DFT results

Within DFT (r2SCAN), potassium difluorophosphate (Pnma, no. 62) is found to have a m*h,b of 3.8 m₀ and an effective mass of holes in the c direction of 10 m₀.